Within MACE-MPA-0 (machine-learned potential), Cr₃Zr₄N₇ in No. 12 is found to have a volume of the conventional unit cell of 300.4 Å³ and a number of atoms in the cell of 28.

natroxalate (sodium oxalate) was studied in r²SCAN+rVV10, where its volume of the unit cell equals 181.9 Å³, its number of atoms in the cell equals 16 and its volume per atom equals 11.37 Å³.

silver metaborate (AgBO₂) in No. 122 was studied in r²SCAN+D4, where its conventional cell volume equals 146.8 Å³ and its number of formula units Z equals 4.

Within DFT-PBEsol, ZrHf₅N₆ in No. 187 is found to have a unit cell volume (12 atoms) of 138.1 Å³.

AlNb₄Ti₅ in No. 123 was studied in DFT-PBEsol, where its cell volume (Z = 1) equals 166.5 Å³.

Al2TeS4 in C2/m was studied in PET-OMat-S+D3(BJ) (machine-learned potential), where its unit-cell volume equals 314.5 Å³ and its number of atoms in the cell equals 14.

Within PET-OMat-S+D3(BJ) (machine-learned potential), PtSnS₄ in No. 156 is found to have a volume of the unit cell (12 atoms) of 243.7 Å³ and a volume per atom of 20.31 Å³.

Within DFT (r2SCAN), scandium disilicide (ScSi₂) in No. 63 is found to have a unit cell volume of 202.0 Å³ and a number of formula units Z of 4.

Within DFT-PBE, Hg₂STe in No. 160 is found to have a unit cell volume (hexagonal axes) of 385.5 Å³ and a number of formula units Z of 3.

La4TiNb4O15 in R-3c was studied in DFT (r2SCAN), where its unit cell volume (hexagonal axes) equals 1928 Å³ and its number of atoms in the cell equals 144.

Within TPSS, NiPtCoMn in No. 47 is found to have a volume of the unit cell (Z = 1) of 49.14 Å³.

BaLa₂Te₅O₁₄ in No. 15 was studied in DFT (r2SCAN), where its unit cell volume (88 atoms) equals 1469 Å³.